DFT results

tetragonal AgAu7Al2 in I4/mmm, tetragonal, (103)-oriented surface
functional: r²SCAN
E_vac − EF: 4.79 eV

PtAg5, (10-10) film, about 13 Å thick ({11-20} on the underlying hexagonal axes), with Hg for the outermost Ag
functional: GAM
E_vac − EF: 3.98 eV

monoclinic Th5Pd2 in C2/c, monoclinic, (201)-oriented surface
functional: r²SCAN
E_vac − EF: 3.32 eV

Th3Si2 in P4/mbm, (110) surface, ending in Th over 2 Th
functional: r²SCAN
E_vac − EF: 3.33 eV

hexagonal Ho3Mn3Ga2Si in P-62m, hexagonal, (10-10)-oriented surface, outermost layer a half layer of Ho, subsurface Ga and Mn
functional: r²SCAN
E_vac − EF: 3.57 eV

rhombohedral LiRhPd3Zn3 in R-3m, rhombohedral, (01-12)-oriented surface
functional: r²SCAN
E_vac − EF: 4.37 eV

V4AlC3 MAX phase in P63/mmc, (10-12) surface
functional: r²SCAN
E_vac − EF: 3.80 eV

hexagonal BaAgZn in P-6m2, hexagonal, (10-11)-oriented surface, outermost layer Ag, subsurface Ba
functional: r²SCAN
E_vac − EF: 2.70 eV

orthorhombic CoSn4 in Ccce, orthorhombic, (010)-oriented surface, film thickness 11.5 Å
functional: vdW-DF3-opt1
E_vac − EF: 4.39 eV

monoclinic Mg3Y4Ru2 in P2/m, monoclinic, (110)-oriented surface, film thickness 3.4 Å
functional: HSE06
E_vac − EF: 3.12 eV

monoclinic Ta3SeS8 in P21/m, monoclinic, (101)-oriented surface
functional: r2SCAN+rVV10
E_vac − EF: 5.11 eV

tetragonal La5Cu4AuAl15 in I4mm, tetragonal, (101)-oriented surface, outermost layer La, subsurface Al, Cu, Al, Al, La, Al, Cu, Al, Al, La, Al and Au
functional: r²SCAN
E_vac − EF: 3.56 eV

hexagonal HfTaB4 in P6/mmm, hexagonal, (11-20)-oriented surface, film thickness 7.8 Å
functional: r2SCAN+SOC
E_vac − EF: 4.87 eV

tetragonal SrCa2Ga2 in I4/mmm, tetragonal, (100)-oriented surface, film thickness 9.7 Å
functional: r²SCAN
E_vac − EF: 2.61 eV

CoPt2Ge4 in C2/m, (010) surface, 8.3 Å film
functional: PBEsol
E_vac − EF: 4.62 eV

tetragonal ZrTi2In5 in I4/mmm, tetragonal, (100)-oriented surface, film thickness 6.4 Å
functional: PBEsol
E_vac − EF: 4.20 eV

orthorhombic Sc2ZrCoCu2Al3 in Amm2, orthorhombic, (010)-oriented surface, film thickness 11.3 Å
functional: HISS
E_vac − EF: 3.31 eV

Ta8Pd, (100) slab, ~10 Å thick, outermost Ta replaced by Ti
functional: PBEsol
E_vac − EF: 3.37 eV

tetragonal Ti2ZnSn in I4/mmm, tetragonal, (100)-oriented surface, film thickness 6.0 Å
functional: PBEsol
E_vac − EF: 4.06 eV

cubic SrPdSi in P213, cubic, (502)-oriented surface
functional: r²SCAN
E_vac − EF: 3.35 eV

monoclinic Hf6N5 in C2/m, monoclinic, (021)-oriented surface
functional: PBEsol
E_vac − EF: 3.39 eV

tetragonal Mn4Cu in I4/mmm, tetragonal, (107)-oriented surface
functional: r²SCAN
E_vac − EF: 4.13 eV

tetragonal Sc2MgPd4Al in P4/mmm, tetragonal, (101)-oriented surface, outermost layer a half layer of MgAl, subsurface 2 Pd
functional: r²SCAN
E_vac − EF: 4.05 eV

rhombohedral Ti8CN4 in R-3m, rhombohedral, (0001)-oriented surface, outermost layer a half layer of C, subsurface 4 Ti
functional: r²SCAN
E_vac − EF: 5.07 eV

RhCu4Al5, (110) film, about 9 Å thick ({310} on the underlying cubic axes), with Co for the outermost Cu
functional: PBEsol
E_vac − EF: 4.26 eV

Cr3Pd2, (110) film, about 8 Å thick, with Ta for the outermost Cr
functional: vdW-DF-C09
E_vac − EF: 4.40 eV

hexagonal ZrFe6P4 in P-6m2, hexagonal, (20-21)-oriented surface, outermost layer P, subsurface 2 P
functional: r²SCAN
E_vac − EF: 4.52 eV

monoclinic Pt2Bi3Sb in P21, monoclinic, (100)-oriented surface
functional: r²SCAN
E_vac − EF: 4.26 eV

RhBi2 in P21/c, (010) surface
functional: r2SCAN+rVV10
E_vac − EF: 4.37 eV

TaV2C2 in R-3m, (0001) surface
functional: r²SCAN
E_vac − EF: 4.46 eV

tetragonal Ta5W4Cu in P4/mmm, tetragonal, (110)-oriented surface, film thickness 9.1 Å
functional: r2SCAN+SOC
E_vac − EF: 4.83 eV

rhombohedral PtAg6 in R-3m, rhombohedral, (10-17)-oriented surface
functional: r²SCAN
E_vac − EF: 4.48 eV